DFT results

When AgFr2Cl6 (Fm-3m, #225) is calculated with GGA-PBEsol, the density of states within about 0.2 eV of the Fermi level is 0.529 states/eV per atom.
When a (10-13)-oriented surface of AlZnYGe2 (P3m1, #156) is calculated with r²SCAN, the surface energy is 1.01 J/m2.
We ran HSE on the point defect Li_{Zn} in chalcopyrite-type SnZnSb2 and found that its transition level above valence band (0/-1) is 0.02 eV and its transition level below conduction band (0/-1) is 0.56 eV.
We ran r²SCAN on InPt6Ba2Si (C2/m, #12) and found that its reflectance (450 nm) is 52 %, its reflectance (550 nm) is 52 %, its reflectance (633 nm) is 51 % and its reflectance (650 nm) is 51 %.
We ran r²SCAN on Ni3Pt12Cu (P4/mmm) and found that its nearest neighbours (Ni–Pt) is 2.72 Å, its nearest neighbours (Pt–Pt) is 2.72 Å and its nearest neighbours (Pt–Cu) is 2.73 Å.
When MoO5P (P4/n, #85) (evaluated at temperature T = 300 K) is calculated with r2SCAN+U+rVV10, the lattice thermal conductivity within one 100 nm grain (a) is 8.1 W/(m K), the lattice thermal conductivity within one 100 nm grain (b) is 8.1 W/(m K) and the lattice thermal conductivity within one 100 nm grain (c) is 3.7 W/(m K).
We ran r2SCAN+rVV10 on Ca2LaCuSe4 (Cmcm) and found that its nearest neighbours (Cu–Se) is 2.44 Å, its nearest neighbours (Ca–Se) is 2.84 Å and its nearest neighbours (La–Se) is 3.02 Å.
When RhPd2PtSn2 (Pmc21) is calculated with r²SCAN, the formation energy is -0.48 eV/atom.
We ran PBEsol+DMFT on ordered Zr0.5Ti0.5F3 (Fm-3m, #225) (remark: not the ground state) and found that its largest lasting moment of a d shell in the paramagnet is 1.943 μB and its largest instantaneous moment of a d shell is 2.004 μB.
We ran r2SCAN shifted to the HSE06 gap on V2O5 (Cc, #9) and found that its onset of direct absorption at 1 per μm is 3.25 eV, its calculated onset above band gap is 0.28 eV, its onset of direct absorption at 10 per μm is 3.61 eV, its direct absorption at 589 nm is 0.00 per μm and its efficiency of an ideal solar cell 0.5 μm thick by direct absorption is 2.3 %.
When InNi9Ti2 (P4/mmm, #123) is calculated with r²SCAN, the mean Bader basin volume (Ti) is 8.8 Å³, the mean Bader basin volume (Ni) is 12.2 Å³ and the mean Bader basin volume (In) is 13.9 Å³.
We ran r²SCAN on L12 Pd3Ti (Pm-3m, #221) and found that its rms displacement along one axis at 298 K (Ti) is 0.077 Å and its rms displacement along one axis at 298 K (Pd) is 0.069 Å.